Simulation summary

r2SCAN+D3(BJ) run on ErSeI [Pmmn, No. 59] (remark: not the ground state) finished: net magnetic moment = 3.0 μB/formula unit
r2SCAN run on AgCu(SO4)2 [R-3, No. 148] finished: net magnetic moment = 2.00 μB/formula unit
r2SCAN run on Ta2VCo6Ni3 [R3m, No. 160] (remark: doubtful; another spin order may be lower) finished: net magnetic moment = 3.13 μB/formula unit
r2SCAN run on Fe2GeO5 [Cmc21, No. 36] finished: net magnetic moment = 0.00 μB/formula unit
r2SCAN+U run on Ca5MnO6 [C2/m, No. 12] finished: net magnetic moment = 0.00 μB/formula unit
PBEsol run on Fe2Co3Ge [P-3m1, No. 164] finished: net magnetic moment = 9.68 μB/formula unit
LDA+U run on NiPbF6 [R-3, No. 148] (remark: other calculations of this phase find no net moment) finished: net magnetic moment = 2.0 μB/formula unit
r2SCAN run on AlSiCN [Pmc21] finished: net magnetic moment = 0.00 μB/formula unit
r2SCAN run on YBeC5 [Amm2, No. 38] finished: net magnetic moment = 0.00 μB/formula unit
r2SCAN+D4 run on Si2CN2H2 [Cmc21, No. 36] finished: net magnetic moment = 0.00 μB/formula unit
rVV10 run on Sr4IrRuO8 [Cmmm, No. 65] (remark: another spin order may be lower) finished: net magnetic moment = 2.63 μB/formula unit
HSE06 run on Ga10Si2O19 [Cmc21, No. 36] finished: net magnetic moment = 0.00 μB/formula unit
r2SCAN+rVV10 run on KSbF4 [P4/nmm] finished: net magnetic moment = 0.00 μB/formula unit
r2SCAN run on PdPt5CoAl2 [Fmm2, No. 42] (remark: another spin order may be lower) finished: net magnetic moment = 2.48 μB/formula unit
PBE run on KVI3 [P63/mmc, No. 194] finished: net magnetic moment = 0.00 μB/formula unit
HSE06 run on BaZrN2 [P4/nmm, No. 129] finished: net magnetic moment = 0.00 μB/formula unit
r2SCAN run on WAl2NbCo8 [P3m1, No. 156] (remark: another spin order may be lower) finished: net magnetic moment = 10.77 μB/formula unit
r2SCAN+rVV10 run on CsNaLiBi [P-3m1, No. 164] finished: net magnetic moment = 0.00 μB/formula unit
HSE06 run on NiSc2O5 [C2/m, No. 12] finished: net magnetic moment = 0.00 μB/formula unit
PBE+D3(BJ) run on VSnS4 [C2/m, No. 12] (remark: another spin order may be lower) finished: net magnetic moment = 0.72 μB/formula unit
vdW-DF run on Mg3HfCo8 [P3m1] finished: net magnetic moment = 8.25 μB/formula unit
r2SCAN+rVV10 run on Tl2TiO3 [Cmcm, No. 63] finished: net magnetic moment = 0.00 μB/formula unit
HSE06 run on MgZnSe2 [I-42d] finished: net magnetic moment = 0.00 μB/formula unit
PBEsol run on PbPdO3 [Fd-3m, No. 227] finished: net magnetic moment = 0.00 μB/formula unit